{"compound": "GdCuOS", "space_group": "#129", "method": "r²SCAN", "electron effective mass m* [m0]": 0.40}
{"compound": "Cs2U3Se8", "space_group": "C2/m", "method": "r²SCAN+rVV10", "electron effective mass m* [m0]": 0.77}
{"compound": "Ag2HgSnTe2Se2", "space_group": "C2", "method": "r²SCAN+rVV10", "electron effective mass m* [m0]": 0.08}
{"compound": "Rb2KScI6", "space_group": "#225", "method": "r²SCAN+rVV10", "electron effective mass m* [m0]": 2.50}
{"compound": "Cs3CeY2Se6", "space_group": "C2/m", "method": "r²SCAN+rVV10", "electron effective mass m* [m0]": 0.60}
{"compound": "BaWF5", "space_group": "#15", "method": "r²SCAN+U", "electron effective mass m* [m0]": 0.61}
{"compound": "Rb3TlTe4", "space_group": "#71", "method": "r²SCAN+rVV10", "electron effective mass m* [m0]": 0.36}
{"compound": "Rb3PTe4", "space_group": "I-43m", "method": "r²SCAN", "electron effective mass m* [m0]": 0.61}
{"compound": "RbAlBiH", "space_group": "#160", "method": "HSE06", "electron effective mass m* [m0]": 0.08}
{"compound": "C10H6Cl4O2P2", "space_group": "#4", "method": "r²SCAN+rVV10", "electron effective mass m* [m0]": 9.60}
{"compound": "K2U(BO3)2", "space_group": "#166", "method": "r²SCAN+U", "electron effective mass m* [m0]": 2.40}
{"compound": "GaBN2", "space_group": "#156", "system": "+2% isotropic strain within the (0001) plane", "method": "HSE06", "electron effective mass m* [m0]": 0.36}
{"compound": "Sb6O8S", "space_group": "R-3", "method": "PBEsol", "electron effective mass m* [m0]": 0.76}
{"compound": "Ca3SnS4", "space_group": "#123", "method": "r²SCAN", "electron effective mass m* [m0]": 0.14}
{"compound": "HgInSeI", "space_group": "P3m1", "method": "r²SCAN+rVV10", "electron effective mass m* [m0]": 0.15}
{"compound": "CaNaAuGeS4", "space_group": "#5", "system": "-3% isotropic strain within the (010) plane", "method": "GLLB-SC", "electron effective mass m* [m0]": 0.59}